crystal & space group & method & result \\
\hline
CsPbInSe$_3$ & Cmcm & r2SCAN+rVV10 & cell volume V (Z = 4) 815.8 Å³ \\
Nb$_2$CN & P$\bar{3}$m1 & PET-OMat-S (machine-learned potential) & cell volume V 133.7 Å³; number of atoms in the cell 12 \\
GeBiSbS$_4$ & I$\bar{4}$m2 & GGA-PBE & cell volume V (14 atoms) 339.0 Å³ \\
TiAu$_4$ & I4/m & HISS+SOC & cell volume V 166.5 Å³; number of atoms in the cell 10; volume per atom 16.65 Å³ \\
CsRbMnHgF6 & I-4m2 & MACE-MPA-0+D3(BJ) (machine-learned potential) & cell volume V 357.1 Å³; number of formula units Z 2 \\
In$_4$AlGaAs$_4$Sb$_2$ & P3m1 & PET-OMAD-S (machine-learned potential) & cell volume V 341.0 Å³; number of atoms in the cell 12 \\
CsIn$_4$I$_5$ & R$\bar{3}$m & r2SCAN+rVV10 & cell volume V (hexagonal axes) 1309 Å³; number of formula units Z 3 \\
SnGeSe$_4$ & C2/m & PBE+D3(BJ) & cell volume V 572.2 Å³; number of atoms in the cell 24; volume per atom 23.84 Å³ \\
C$_8$H$_{18}$Cu$_2$I$_2$N$_2$ & P2$_1$/c & r2SCAN+rVV10 & cell volume V 676.5 Å³; number of formula units Z 2 \\
Li$_7$Cr$_2$O$_2$F$_9$ & C2/m & r2SCAN+rVV10 & cell volume V 379.2 Å³; number of formula units Z 2 \\
rocksalt mercury sulfide & - & r²SCAN & cell volume V (Z = 4) 169.0 Å³ \\
NaYCd2O4 & I4/mmm & r²SCAN & cell volume V 209.0 Å³; number of formula units Z 2 \\
C$_8$H$_{20}$BiCuI$_5$N & P$\bar{1}$ & r2SCAN+rVV10 & cell volume V 979.9 Å³; number of atoms in the cell 72 \\
YbRhF$_6$ & Fm$\bar{3}$m & r²SCAN & cell volume V 552.0 Å³; number of formula units Z 4 \\
CeYbAgTe3 & Cmcm & r2SCAN+rVV10 & cell volume V (24 atoms) 726.0 Å³; volume per atom 30.25 Å³ \\
Cu$_4$TaNb$_3$O$_{12}$ & C2 & MACE-MPA-0 (machine-learned potential) & cell volume V 584.8 Å³; number of formula units Z 2; volume per atom 14.62 Å³ \\